Q: What does DFT (r2SCAN) give for Hf4MnIn [C2/c]?
A: The density of states at the Fermi energy including spin-orbit interaction is 0.85 per eV per atom.

Q: What does hybrid DFT (HSE06) give for Ni at the Ge position (NiGe) in a-Ge33.33O66.67 (remark: this method failed its lab check; a learned potential made the glass)?
A: The SD of the (+1/0) level above EV over sites is 0.48 eV, the SD of the (0/-1) level above EV over sites is 0.22 eV, the SD of the (-1/-2) level above EV over sites is 0.20 eV and the SD of the (+1/-1) level above EV over sites is 0.27 eV.

Task: estimate the r2SCAN+rVV10 result for La6PSe3S2 [C2/m].
Answer: free-carrier plasma energy without interband screening 3.77 eV, minimum unscreened plasma energy over polarizations 3.08 eV, lowest volume plasmon energy Ep 2.00 eV, photon-energy span of the clear window above the plasmon 0.00 eV, negative of the ratio of the real to the imaginary part of the permittivity at 633 nm 0.19 and solar absorptance of an opaque sample 48 %

Q: What does r2SCAN+rVV10 give for CsBe2SbCl8 [R-3]?
A: The Be–Cl nearest-neighbor distance is 1.93 Å, the Sb–Cl nearest-neighbor distance is 2.67 Å and the Cs–Cl nearest-neighbor distance is 3.58 Å.